Computed values

When Co₂Si(001) on a cubic ZrO₂(111) substrate is calculated with r²SCAN+rVV10 with HSE06 band edges (remark: this method failed a lab check: a barrier's change between two metals on one substrate), the Schottky barrier to the conduction band is 1.38 eV and the Schottky barrier to the valence band is 3.62 eV. When Au(111) on an As₂O₅(110) substrate, coincidence cell 2 is calculated with r²SCAN+rVV10 with HSE06 band edges (remark: this method failed a lab check: a barrier's change between two metals on one substrate), the Schottky barrier to the conduction band is 1.67 eV and the Schottky barrier to the valence band is 2.12 eV. When a GdB₂ contact to AlN(0001) is calculated with r²SCAN with HSE06 band edges (remark: this method failed its lab check; 4f levels left out), the Schottky barrier to the conduction band is 2.66 eV and the Schottky barrier to the valence band is 2.95 eV. When a Hf₂Si contact to SiGe(110) is calculated with r²SCAN with HSE06 band edges, the Schottky barrier to the conduction band is 0.56 eV and the Schottky barrier to the valence band is 0.47 eV. We ran r²SCAN+rVV10 with HSE06 band edges on LaPb₃(110) on a ZnSe(110) substrate (remark: this method failed a lab check: a barrier's change between two metals on one substrate) and found that its Schottky barrier to the conduction band is 0.822 eV and its Schottky barrier to the valence band is 1.52 eV. When a Ru contact to InAlAs₂(110) is calculated with r²SCAN with HSE06 band edges (remark: this method failed a lab check: a barrier's change between two contacts on one III–V crystal; this method failed a lab check: a barrier's change between two nitrides or other such compounds on Si or Ge), the Schottky barrier to the conduction band is 0.20 eV and the Schottky barrier to the valence band is 1.16 eV. We ran r²SCAN+rVV10 with HSE06 band edges on Pm-3n Mo3Ge(100) on Pnnm RuSb2(101) (remark: this method failed a lab check: a barrier's change between two metals on one substrate) and found that its Schottky barrier to the conduction band is 0.469 eV and its Schottky barrier to the valence band is 0.0530 eV. We ran r²SCAN with HSE06 band edges on a Sc₅Si₃ contact to Si(110), with N segregation (remark: this method failed its lab check) and found that its Schottky barrier to the conduction band is 0.33 eV and its Schottky barrier to the valence band is 0.79 eV.